Calculated properties

- ZrSiS4 [R-3m]: GGA-PBEsol cell volume (hexagonal axes) 309.7 Å³, number of atoms in the cell 18
- TaCoSi [#216]: GGA-PBEsol unit cell volume 173.2 Å³, number of atoms in the cell 12
- B1 SrTe: PET-OMAD-S (machine-learned potential) cell volume 288.5 Å³, number of atoms in the cell 8, volume per atom 36.06 Å³
- IrTa9S20 [P-1]: r2SCAN+rVV10 volume of the unit cell 589.2 Å³, number of formula units Z 1
- VGe₂Sb [#160]: GGA-PBEsol conventional cell volume (hexagonal axes, Z = 3) 229.7 Å³
- Cu₂CdSiS₂Se₂ [#42]: HSE unit-cell volume 672.9 Å³, number of atoms in the cell 32, volume per atom 21.03 Å³
- HfSeH₂ [#160]: WC volume of the unit cell (hexagonal axes) 139.9 Å³, number of atoms in the cell 12
- TiNbSn [#62]: r²SCAN unit cell volume (Z = 4) 223.8 Å³
- zircon (ZrSiO₄): B3LYP cell volume (Z = 4) 266.6 Å³, volume per atom 11.11 Å³
- LaYO₂ [#166]: HSE cell volume (hexagonal axes) 249.4 Å³, number of atoms in the cell 12, volume per atom 20.78 Å³
- YSi [#221]: GGA-PBE unit cell volume 44.18 Å³, number of formula units Z 1, volume per atom 22.09 Å³
- Cs2IBr3F2 [I4mm]: PET-MAD-S 1.6 (machine-learned potential) volume of the conventional unit cell 559.4 Å³, number of atoms in the cell 16
- YPdPtZn [R3m]: r²SCAN volume of the unit cell (hexagonal axes) 224.0 Å³, number of atoms in the cell 12
- CrFe₃Te₄ [#215]: MACE-MPA-0 (machine-learned potential) unit cell volume 194.4 Å³, number of formula units Z 1
- MgPbGeO₄ [#26]: r²SCAN conventional cell volume 180.0 Å³, number of formula units Z 2, volume per atom 12.86 Å³
- Ti₃Al [#139]: GGA-PBEsol unit cell volume (8 atoms) 129.4 Å³
- AgNCO [#63]: r2SCAN+D3(BJ) cell volume V (16 atoms) 234.7 Å³, volume per atom 14.67 Å³
- Cd₅S₃Se₂ [#160]: MACE-MPA-0 (machine-learned potential) cell volume (hexagonal axes) 834.9 Å³, number of formula units Z 3
- Ag2Ge3 [P63/mmc]: r²SCAN (remark: doubtful: it relaxed to a cell whose proportions differ from the given one's by over 8%) unit cell volume 201.6 Å³, number of formula units Z 2
- AgPbSeF [#129]: r²SCAN conventional cell volume 162.2 Å³, number of atoms in the cell 8, volume per atom 20.27 Å³
- Sc₂Ge₃ [#71]: PET-MAD-S 1.6 (machine-learned potential) unit-cell volume (10 atoms) 188.8 Å³
- Mg₂PbO₄ [#227]: GGA-PBEsol unit cell volume 669.4 Å³, number of formula units Z 8
- NbMoCN [#156]: MACE-MPA-0 (machine-learned potential) cell volume 42.83 Å³, number of atoms in the cell 4
- Y₂Fe₃Si₄ [#72]: r²SCAN cell volume 582.8 Å³, number of atoms in the cell 36, volume per atom 16.19 Å³
- NaBa₂AgBr₆ [#146]: MACE-MPA-0 (machine-learned potential) unit cell volume (hexagonal axes) 1107 Å³, number of atoms in the cell 30
- Ga₄SbAs₃ [#215]: GFN1-xTB (tight binding) volume of the unit cell 202.8 Å³, number of formula units Z 1
- NbRu₅ [#189]: AM05 unit-cell volume (6 atoms) 83.59 Å³, volume per atom 13.93 Å³
- InGaAl2P4 [I-4]: BLYP unit cell volume 368.6 Å³, number of formula units Z 2
- willemite-II Si₃N₄ [#220]: DFT-LDA volume of the unit cell (Z = 4) 263.5 Å³, volume per atom 9.411 Å³
- Ga [#223]: r²SCAN volume of the conventional unit cell 146.4 Å³, number of atoms in the cell 8
- In7AlP8 [F-43m]: r2SCAN+rVV10 cell volume (64 atoms) 1587 Å³
- SrHBr [#129]: r²SCAN cell volume V (6 atoms) 131.0 Å³, volume per atom 21.83 Å³